DFT results

According to GGA-PBEsol, NaZn4P3 (R-3m, no. 166) (carriers: holes, per-atom: 0.1) has a superconducting transition temperature at a doping of 0.1 holes per atom of 0.6 K, an anisotropic Tc at a doping of 0.1 holes per atom of 0.6 K, an e-ph coupling parameter with 0.1 electrons removed per atom of 0.42 and a ħω_log at a doping level of 0.1 holes per atom of 11.0 meV.